Calculated properties

Formula, Space group, Method, v_L (polycrystal) [km s⁻¹], Shear-wave speed in the polycrystal [km s⁻¹], Elastic Debye temperature [K]
Cs3SrSiS4I, P21/c, "r²SCAN, from the elastic constants", 2.57, 1.38, 134
Tb2Ta3Si4, "P21/c, #14", "r²SCAN, from the elastic constants", 5.46, 3.26, 411